Compound; Space group; Case; Theory; Remark; Result
cubic Rb₂KFeF₆; -; (110)-oriented surface, outermost layer 2 F, subsurface Rb₂KFeF₂, from the bulk band edges; HSE06; -; surface ionisation energy 8.15 eV
Hf₃₁RuO₆₄; P1, triclinic; -; r²SCAN; the magnetic order is undecided; "largest atomic magnetic moment 1.13 μ_B; magnetic polarization J 0.02 T"
Co₄ZnAl₅; P4/mmm, tetragonal; (110)-oriented surface, 8.0 Å thick layer; GGA-PBEsol; -; near-Fermi-level density of states (DOS, window half-width ≈ 0.2 eV) 0.644 states/eV per atom
Sr₂AsBr; R3̄m, rhombohedral; under biaxial strain of +3.6% in the (0001) plane, other dimensions fixed; HSE06; -; calculated E_gap 2.01 eV
Pt₅Cu₄Ga; P4/mmm, tetragonal; -; r²SCAN; -; "unscreened plasma energy of the conduction electrons 6.37 eV; lowest principal unscreened plasma frequency 5.88 eV; −Re(ε)/Im(ε) at a wavelength of 633 nm 0.38; solar absorptance of an opaque sample 33 %; visible light transmission (VLT) through a 10 nm film 27 %; hyperbolic bandwidth 0.00 eV"
ScRuPtAl; Pmmm, orthorhombic; -; r²SCAN; -; "density of states at the Fermi energy including spin-orbit interaction 0.17 per eV per atom; cohesive energy per atom with spin-orbit coupling (SOC) 5.73 eV/atom"
Ba₃MgSi₂; Ibam, orthorhombic; 300 K; r²SCAN; -; "Λ_median of heat-carrying phonons 23 nm; median group velocity of heat-carrying phonons 1.6 km s⁻¹; median relaxation time of heat-carrying phonons 15 ps"
Cs₄GeCl₆; R3̄c, rhombohedral; -; r2SCAN+rVV10; -; "in-plane (ab) electron effective mass 1.1 m_0; electron effective mass along the c axis 1.3 m_0"
YPd₅Sb; P4/mmm, tetragonal; -; r²SCAN; -; density of states at the Fermi energy including spin-orbit interaction 0.23 per eV per atom
MgMnHfS₄; Imma, orthorhombic; -; r²SCAN; -; cohesive energy per atom with spin-orbit coupling (SOC) 4.77 eV/atom
CdZn3Se4; P-4m2; interstitial H, in the growth that favours it most; r2SCAN+rVV10 with HSE06 band edges; -; defect formation energy at mid-gap 1.93 eV
66.3HfO₂–10.5Al₂O₃–17.7ZrO₂–5.5TiO₂ glass (mol%); -; -; r2SCAN+rVV10; a learned potential made the glass; mass density (ρ) 7.53 g cm⁻³